Task: estimate the r2SCAN+rVV10 result for Ni5CoSe12 (C2/m).
Answer: calculated E_gap 0.00 eV